Crystal, Symmetry, System, Functional, Remark, Result
orthorhombic ScAlTa2O8, Imm2, -, hybrid DFT (HSE06), -, bulk modulus 225 GPa
rhombohedral CsClF6, R-3m, -, DFT (r2SCAN), -, calculated direct band gap 3.632 eV
trigonal Mg3Cd3S4Se2, P3m1, +1.5% biaxial strain parallel to (0001), PET-OMat-S (machine-learned potential), -, cell volume per atom 26 Å³ per atom
triclinic Mg3W3Si4O10S6F2, P-1, -, DFT (r2SCAN), -, electronic contribution to the dielectric constant from r2SCAN 5.37
orthorhombic SrAg2HfF8, Pmmm, -, DFT (r2SCAN), -, bulk modulus 74 GPa
triclinic K6Fe3Br14, P1, -, r2SCAN+U+rVV10 shifted to the HSE06 gap, -, long-wavelength refractive index 1.82; optical permittivity ε_opt 3.30; 589 nm refractive index 1.92; optical birefringence (λ → ∞) 0.013; birefringence Δn at 589 nm 0.023; direct absorption edge (α = 1 μm⁻¹) 2.47 eV
trigonal CsRbZn2Sb2, P-3m1, -, DFT-PBEsol, without LO-TO splitting, top zone-centre optical mode 202 cm^-1
rhombohedral YFe2Co, R-3m, -, DFT (r2SCAN), -, ω_p 3.14 eV; RMS Fermi velocity 3.57 ×10⁵ m/s; product of resistivity and mean free path 19.8 ×10⁻¹⁶ Ω m²; lowest plasma frequency ω_p 2.89 eV; maximum Drude plasma frequency 3.26 eV; product of bulk resistivity and mean free path (ρ_0λ) along the optimal axis 18.1 ×10⁻¹⁶ Ω m²
monoclinic CrRh2Se4, C2/m, -, DFT (r2SCAN), -, shear modulus 40 GPa; elastic modulus (E) 103 GPa
monoclinic Sr2Pd3O8, C2/m, -, DFT (r2SCAN), -, energy separation between the two highest valence bands 0.20 eV
LiLaSn2, Cmcm, -, PBEsol + spin-orbit coupling, -, dimensionless electron–phonon coupling (EPC) strength λ 0.38; relative contribution of the three lowest phonon branches to λ 35 %; superconducting T_c 0.00 K; T_c^aniso 0.13 K; electronic specific heat coefficient γ including electron-phonon enhancement 3.8 mJ/(K² mol of formula units); N(E_F) for both spins 0.29 per eV per atom
tetragonal Pb4CdS5, I4, -, TM, -, calculated direct band gap 1.062 eV